DFT results

We ran r²SCAN on Li2ZrN2 (No. 164) and found that its cell volume V (5 atoms) is 50.55 Å³.

We ran PBE+D3(BJ) on TiZrSe2Te2 (No. 6) and found that its unit-cell volume is 148.2 Å³, its number of formula units Z is 1 and its volume per atom is 24.70 Å³.

When Hf5S8 (No. 12) is calculated with r²SCAN, the unit-cell volume (26 atoms) is 542.4 Å³.

We ran r²SCAN on Rb2Cu3ScF12 (No. 1) and found that its volume of the unit cell (36 atoms) is 523.8 Å³.

When rock-salt LiBr (No. 225) is calculated with PET-OMAD-S (machine-learned potential), the volume of the unit cell is 158.4 Å³ and the number of atoms in the cell is 8.

When UPoO (No. 129) is calculated with r²SCAN, the unit cell volume is 148.2 Å³, the number of formula units Z is 2 and the volume per atom is 24.70 Å³.

When BaPtSn (No. 62) is calculated with r²SCAN, the unit cell volume (12 atoms) is 316.7 Å³.

We ran r²SCAN on Ba2ZnTeO6 (No. 12) and found that its volume of the conventional unit cell (40 atoms) is 564.8 Å³.

When LaY5HgN6 (No. 129) is calculated with r²SCAN, the cell volume (26 atoms) is 428.2 Å³.

We ran r²SCAN on SrCa3Al2Si6 (P-3m1) and found that its cell volume is 266.9 Å³ and its number of atoms in the cell is 12.

We ran r²SCAN on Yb2O2Te (No. 164) and found that its cell volume V (Z = 1) is 93.35 Å³ and its volume per atom is 18.67 Å³.

We ran r²SCAN on BaTiF6 (No. 166) and found that its conventional cell volume (hexagonal axes) is 342.2 Å³, its number of formula units Z is 3 and its volume per atom is 14.26 Å³.

We ran MACE-MPA-0 (machine-learned potential) on Sr5Bi2O2 (No. 123) and found that its cell volume (9 atoms) is 264.6 Å³.

We ran rev-vdW-DF2 on Hf3BiSe (No. 129) and found that its cell volume is 229.1 Å³ and its number of formula units Z is 2.

We ran GGA-PBEsol on Ba3B2Ti3O12 (P-62m) and found that its unit cell volume (Z = 1) is 252.1 Å³.

When Al5B2N7 (No. 160) is calculated with r²SCAN, the unit cell volume (hexagonal axes) is 385.3 Å³ and the number of formula units Z is 3.

When Hf5Mo (Cmmm) is calculated with HSE, the unit-cell volume (12 atoms) is 257.1 Å³.

When Nb6As5P (P-62m) is calculated with SCAN, the volume of the conventional unit cell (12 atoms) is 207.2 Å³.

When Mg6ZnGa2 (No. 189) is calculated with GGA-PBEsol, the volume of the conventional unit cell (Z = 1) is 174.3 Å³.

When KYS2 (No. 164) is calculated with LDA, the unit cell volume is 97.46 Å³ and the number of atoms in the cell is 4.

We ran GGA-PBEsol on Cd2SeTe (Cm) and found that its unit cell volume is 498.4 Å³ and its number of atoms in the cell is 16.

When LaLu3O6 (No. 31) is calculated with r²SCAN, the unit cell volume (Z = 2) is 259.0 Å³ and the volume per atom is 12.95 Å³.

When Al6P2AsSb3 (No. 156) is calculated with HISS+SOC, the unit-cell volume (12 atoms) is 298.4 Å³.

When MgZn4Se2Te3 (R3m) is calculated with SevenNet-l3i5 (machine-learned potential), the unit cell volume (hexagonal axes) is 842.8 Å³ and the number of formula units Z is 3.